Simulation summary

At the r2SCAN+U level, spinel Co2MgO4 (at T = 300 K) shows a 50% quantile of the κL-weighted phonon frequency distribution of 104 cm⁻¹ and a 90% quantile of the κL-weighted phonon frequency distribution of 245 cm⁻¹.
According to DFT (r2SCAN), Li2N2Zr (space group P-3m1) (at T = 300 K) has a 50% quantile of the κL-weighted phonon frequency distribution of 106 cm⁻¹ and a 90% quantile of the κL-weighted phonon frequency distribution of 318 cm⁻¹.
According to r2SCAN+U, CrWO4 (space group Cmmm) (at 600 K) has a 50% quantile of the κL-weighted phonon frequency distribution of 102 cm⁻¹ and a 90% quantile of the κL-weighted phonon frequency distribution of 278 cm⁻¹.
According to DFT (r2SCAN), Ba4F4Ga2MnS6 (space group Cmce) (at T = 300 K) has a 50% quantile of the κL-weighted phonon frequency distribution of 36 cm⁻¹ and a 90% quantile of the κL-weighted phonon frequency distribution of 109 cm⁻¹.
According to DFT (r2SCAN), O6SeSrV (space group P-31c) (at T = 300 K) has a 50% quantile of the κL-weighted phonon frequency distribution of 69 cm⁻¹ and a 90% quantile of the κL-weighted phonon frequency distribution of 172 cm⁻¹.
According to r2SCAN+rVV10, Bi2O4Sr (space group C2/m) (at T = 300 K) has a 50% quantile of the κL-weighted phonon frequency distribution of 40 cm⁻¹ and a 90% quantile of the κL-weighted phonon frequency distribution of 386 cm⁻¹.
According to DFT (r2SCAN), Pt2S3Tl (space group P-3m1) (at T = 300 K) has a 50% quantile of the κL-weighted phonon frequency distribution of 49 cm⁻¹ and a 90% quantile of the κL-weighted phonon frequency distribution of 167 cm⁻¹.
At the r2SCAN+rVV10 level, AgSc5Se8 (space group F-43m) (at 600 K) shows a 50% quantile of the κL-weighted phonon frequency distribution of 28 cm⁻¹ and a 90% quantile of the κL-weighted phonon frequency distribution of 106 cm⁻¹.
At the DFT (r2SCAN) level, ordered Sn0.5Ge0.5O2 (space group Cmmm) (at T = 600 K) shows a 50% quantile of the κL-weighted phonon frequency distribution of 112 cm⁻¹ and a 90% quantile of the κL-weighted phonon frequency distribution of 278 cm⁻¹.
At the r2SCAN+U level, Ca2MnO6W (space group P21/c) (at T = 300 K) shows a 50% quantile of the κL-weighted phonon frequency distribution of 68 cm⁻¹ and a 90% quantile of the κL-weighted phonon frequency distribution of 204 cm⁻¹.
According to r2SCAN+rVV10, ClInO3Te (space group P21/c) (at T = 300 K) has a 50% quantile of the κL-weighted phonon frequency distribution of 39 cm⁻¹ and a 90% quantile of the κL-weighted phonon frequency distribution of 133 cm⁻¹.
According to r2SCAN+U, BaCoO6Se2 (space group Pnma) (at T = 300 K) has a 50% quantile of the κL-weighted phonon frequency distribution of 44 cm⁻¹ and a 90% quantile of the κL-weighted phonon frequency distribution of 135 cm⁻¹.